Within r²SCAN with HSE06 band edges, interstitial H (H_i) in orthorhombic BaAl4S7 in Pmn2_1, orthorhombic (in the growth that favours it most) is found to have a formation energy in the +1 charge state with the Fermi level at the valence band maximum of -0.66 eV and a formation energy in the -1 charge state with the Fermi level at the valence band maximum of 4.05 eV.
Within r²SCAN with HSE06 band edges, Zr at the Y position (ZrY) in orthorhombic strontium yttrium oxide in Cmcm, orthorhombic (in the growth that favours it most) (remark: further charges may be stable) is found to have a formation energy in the +1 charge state with the Fermi level at the valence band maximum of -3.75 eV and a formation energy in the 0 charge state with the Fermi level at the valence band maximum of 0.32 eV.
Si at the As position (SiAs) in monoclinic Ba2GeAs2 in P2_1/c, monoclinic (site 4e at 0.24 0.1 0.67, in the growth that favours it most) was studied in r²SCAN+rVV10 with HSE06 band edges, where its formation energy in the -1 charge state with the Fermi level at the valence band maximum equals 1.85 eV.
Within r²SCAN+rVV10 with HSE06 band edges, La on Sr's site in Sr2GeSe4 in Ama2 (site 4a at 0 0 0, in the growth that favours it most) is found to have a formation energy in the +1 charge state with the Fermi level at the valence band maximum of -1.13 eV and a formation energy in the -1 charge state with the Fermi level at the valence band maximum of 3.68 eV.
Within r²SCAN with HSE06 band edges, Cl at the O position (ClO) in tetragonal YBi(PO4)2 in I-4m2, tetragonal (site 8i at 0.32 0 0.1, in the growth that favours it most) is found to have a formation energy in the +1 charge state with the Fermi level at the valence band maximum of -0.55 eV, a formation energy in the 0 charge state with the Fermi level at the valence band maximum of 3.76 eV and a formation energy in the -1 charge state with the Fermi level at the valence band maximum of 7.03 eV.
A vacancy on the Hg sublattice (VHg) in tetragonal AgCuHgSiSe4 in I-4, tetragonal (in the growth that favours it most) was studied in r²SCAN with HSE06 band edges (remark: further charges may be stable), where its formation energy in the -1 charge state with the Fermi level at the valence band maximum equals 1.84 eV and its formation energy in the -2 charge state with the Fermi level at the valence band maximum equals 2.08 eV.
Within r²SCAN+rVV10 with HSE06 band edges, La at the Ba position (LaBa) in orthorhombic Ba3SnTeS4 in Cmcm, orthorhombic (site 4c at 0 0.05 0.25, in the growth that favours it most) is found to have a formation energy in the +1 charge state with the Fermi level at the valence band maximum of -0.57 eV, a formation energy in the 0 charge state with the Fermi level at the valence band maximum of 1.32 eV and a formation energy in the -1 charge state with the Fermi level at the valence band maximum of 2.97 eV.
Ba on Ga's site in zinc-blende GaAs in F-43m (in the growth that favours it most) was studied in r²SCAN with HSE06 band edges, where its formation energy in the +1 charge state with the Fermi level at the valence band maximum equals 3.29 eV, its formation energy in the 0 charge state with the Fermi level at the valence band maximum equals 3.57 eV and its formation energy in the -1 charge state with the Fermi level at the valence band maximum equals 4.19 eV.
Within r²SCAN with HSE06 band edges, a vacancy on the P sublattice (VP) in tetragonal Ca4AsPO in I4mm, tetragonal (in the growth that favours it most) (remark: further charges may be stable) is found to have a formation energy in the +3 charge state with the Fermi level at the valence band maximum of -2.21 eV, a formation energy in the +2 charge state with the Fermi level at the valence band maximum of -1.96 eV, a formation energy in the +1 charge state with the Fermi level at the valence band maximum of -0.94 eV and a formation energy in the 0 charge state with the Fermi level at the valence band maximum of 1.08 eV.
Within r²SCAN with HSE06 band edges, Mg on Cu's site in wurtzite-stannite Cu2CdGeS4 in Pmn21 (in the growth that favours it most) (remark: further charges may be stable) is found to have a formation energy in the +1 charge state with the Fermi level at the valence band maximum of -0.20 eV and a formation energy in the 0 charge state with the Fermi level at the valence band maximum of 1.45 eV.
Fe at the Li position (FeLi) in hexagonal Li2Ba2SbAs in P-6m2, hexagonal (site 1d at 1/3 2/3 0.5, in the growth that favours it most) was studied in r²SCAN+rVV10 with HSE06 band edges, where its formation energy in the +1 charge state with the Fermi level at the valence band maximum equals 0.51 eV, its formation energy in the 0 charge state with the Fermi level at the valence band maximum equals 1.15 eV, its formation energy in the -1 charge state with the Fermi level at the valence band maximum equals 2.68 eV and its formation energy in the -2 charge state with the Fermi level at the valence band maximum equals 4.53 eV.
A vacancy on the N sublattice (VN) in beta-NaFeO2-type magnesium silicon nitride (site 4a at 0.11 0.16 0.42, in the growth that favours it most) was studied in r²SCAN with HSE06 band edges, where its formation energy in the +3 charge state with the Fermi level at the valence band maximum equals -1.95 eV, its formation energy in the +2 charge state with the Fermi level at the valence band maximum equals -1.35 eV, its formation energy in the +1 charge state with the Fermi level at the valence band maximum equals -0.43 eV, its formation energy in the 0 charge state with the Fermi level at the valence band maximum equals 3.24 eV, its formation energy in the -1 charge state with the Fermi level at the valence band maximum equals 7.58 eV and its formation energy in the -2 charge state with the Fermi level at the valence band maximum equals 13.10 eV.